Calculated properties

crystal  space group  case  method  remark  result
Zn2MnSbO6  P1  -  HSE06 hybrid DFT  -  size of the largest magnetic moment inside any manganese atomic sphere 3.33 Bohr magnetons
Na3CeI6  #5  -  r2SCAN+U  -  formation energy per atom -1.58 eV atom⁻¹
Y2NbRh5Zn2  #127  -  r2SCAN meta-GGA  -  ρλ along the worst axis 36.6 ×10⁻¹⁶ Ω m²
Eu3Ag2  #127  (100) face, Eu-terminated, with Ag beneath and, on the other side, Ag-terminated, with Eu beneath  r2SCAN meta-GGA  -  mean surface energy γ 0.68 J m-2; mean direction-averaged surface stress (tensile positive) 0.4 N/m
MgZnSeS  #160  sulfur-site nitrogen (NS)  r2SCAN with HSE06 band edges  further charges may be stable  ε(0/-) − Ev 0.54 eV; Ec − ε(0/-) 2.48 eV
ordered Sn0.5Ge0.5O2  #109  tin-site aluminum (AlSn)  r2SCAN with HSE06 band edges  further charges may be stable  number of unpaired electrons per defect of charge 0 1; number of unpaired electrons per defect of charge -1 0.00
RuSbAs  #31  holes  r2SCAN+SOC  The undoped crystal's own electrons and holes change the coefficient by 10 μV/K or more up to 10¹⁹ per cm³ at 600 K and up to 10²⁰ at 900 K, and the second set's often at heavier doping and lower temperature too. Those values hang on the gap, and on giving electrons and holes the same relaxation time. r2SCAN usually makes a gap too narrow. HSE06 gives these bands a gap of 0.72 eV  thermopower S with 1e+18 carriers/cm³ at 900 K 36 μV/K; thermopower S with 1e+19 carriers/cm³ at 900 K 88 μV/K; thermopower S with 1e+20 carriers/cm³ at 900 K 319 μV/K; thermopower S with 1e+21 carriers/cm³ at 900 K 212 μV/K
InGa  Fd-3m  -  PBEsol+SOC  -  average DOS within approximately ±0.2 eV of the Fermi level 0.455 states/eV per atom
CuMgPu2O8  #65  -  r2SCAN meta-GGA  -  Cu local moment -0.68 Bohr magnetons; Pu local moment 1.91 Bohr magnetons
ordered Sn0.5Ge0.5S  #14  2 + 2 superlattice  HSE06 hybrid DFT  -  theoretical E_gap 1.52 eV
silver manganese phosphate  #2  -  r2SCAN+U  -  compression modulus 87 GPa
high-pressure clinoenstatite (magnesium metasilicate)  -  oxygen-site chlorine (ClO), site 8f at 0.12 0.27 0.13  r2SCAN with HSE06 band edges  further charges may be stable  emission FWHM at 300 K for hole capture in charge state -1 1.01 eV
CuAuSb4  #14  -  r2SCAN meta-GGA  -  width of the hyperbolic region 0.00 eV; average interband ε₂ between 800 and 2500 nm 46
MgZn7S4Se4  P3m1  -  r2SCAN meta-GGA  -  theoretical E_gap 2.04 eV
CaCd2Te3  Cc  (010) surface  r2SCAN+rVV10  -  surface formation energy 0.39 J m-2
Yb7Al5Ge8  #12  -  r2SCAN meta-GGA  -  Ge–Ge nearest-neighbor distance 2.53 angstrom; minimum Al–Ge interatomic distance 2.54 angstrom; minimum Yb–Ge interatomic distance 2.90 angstrom
SrLu2F8  C2/m  -  HSE06 hybrid DFT  -  theoretical E_gap 9.39 eV
YHfPt2  #11  -  r2SCAN meta-GGA  -  D(EF) with spin-orbit interaction 0.42 per eV per atom; E_coh with spin-orbit coupling 6.30 eV atom⁻¹
ordered Ag2Te0.5S2.5  #2  -  r2SCAN+rVV10  -  theoretical E_gap 0.64 eV
HgPbF6  #148  -  MACE-MPA-0 (machine-learned potential)  doubtful: it relaxed to a cell whose proportions differ from the given one's by over 8%  mean atomic volume 17.4 Å³ per atom
BaMn2(P2O7)2  #2  -  r2SCAN+U shifted to the HSE06 gap  -  RI (λ = 589 nm, ⊥ ab plane) 1.63; real part of the refractive index at 589 nm with the electric field 45° off the a axis 1.75; index of refraction at 589 nm along a principal axis tilted 29° from b 1.80
Ti6GaSb  #200  -  DFT (PBEsol)  -  G-modulus 53 GPa; elastic modulus (E) 140 GPa
Y2Fe2Ni15  #166  -  r2SCAN meta-GGA  -  mean E_vac for a set of vacancies 1.52 eV
Mg2AsN3  #36  (010) face, N-terminated, with Mg2As beneath, from the bulk band edges  r2SCAN meta-GGA  -  surface ionization potential (IP) 5.30 eV